Computed values

DFT-r2SCAN run on LaRh4Pb12 [Im-3, no. 204] finished: total magnetic moment per atom = 0.0 μB/atom
r2SCAN+rVV10 run on ordered TlI0.5Br0.5 [Cmcm, no. 63] finished: total magnetic moment per atom = 0.0 μB/atom